Computed values

ThMnCo4 (Cmmm) by r2SCAN => volume of the unit cell (Z = 2) 180.0 Å³, volume per atom 15.00 Å³